First-principles data

Calculations on MgRhZn2 (space group I4/mmm) with DFT-r2SCAN yield a mean Bader basin volume V_Bader of Mg of 5.2 Å^3, a mean Bader basin volume V_Bader of Rh of 21.9 Å^3 and a mean Bader basin volume V_Bader of Zn of 15.0 Å^3.
With DFT-r2SCAN, we obtain for B11 ZrAg (space group P4/nmm) a mean Bader basin volume V_Bader of Zr of 18.2 Å^3 and a mean Bader basin volume V_Bader of Ag of 21.2 Å^3.
Calculations on monoclinic InPd3Ti (space group C2/m) with DFT-r2SCAN yield a mean Bader basin volume V_Bader of Ti of 10.2 Å^3, a mean Bader basin volume V_Bader of Pd of 18.0 Å^3 and a mean Bader basin volume V_Bader of In of 16.1 Å^3.
With DFT-r2SCAN, we obtain for DyMg2Cu9 (space group P63/mmc) a mean Bader basin volume V_Bader of Dy of 16.2 Å^3, a mean Bader basin volume V_Bader of Mg of 6.3 Å^3 and a mean Bader basin volume V_Bader of Cu of 15.7 Å^3.
Calculations on tetragonal Ba5Ge2Sb (space group I4/mcm) with DFT-r2SCAN yield a mean Bader basin volume V_Bader of Ba of 33.6 Å^3, a mean Bader basin volume V_Bader of Ge of 41.9 Å^3 and a mean Bader basin volume V_Bader of Sb of 58.9 Å^3.
With DFT-r2SCAN, we obtain for orthorhombic MoNb6Ta (space group Cmmm) a mean Bader basin volume V_Bader of Ta of 18.9 Å^3, a mean Bader basin volume V_Bader of Nb of 17.1 Å^3 and a mean Bader basin volume V_Bader of Mo of 19.6 Å^3.
With DFT-r2SCAN, we obtain for AgPtSbO6 (space group P-31c) a mean Bader basin volume V_Bader of Ag of 14.6 Å^3, a mean Bader basin volume V_Bader of Pt of 11.9 Å^3, a mean Bader basin volume V_Bader of Sb of 9.3 Å^3 and a mean Bader basin volume V_Bader of O of 12.2 Å^3.
Calculations on monoclinic PdCu2Se3 (space group C2/m) with DFT-r2SCAN yield a mean Bader basin volume V_Bader of Cu of 13.1 Å^3, a mean Bader basin volume V_Bader of Pd of 16.1 Å^3 and a mean Bader basin volume V_Bader of Se of 24.5 Å^3.